DFT results

| crystal | symmetry | theory | volume of the conventional unit cell [Å³] | number of formula units Z |
|---|---|---|---|---|
| Rb2U3O8(IO3)4 | P-1 | r2SCAN | 502.0 | 1 |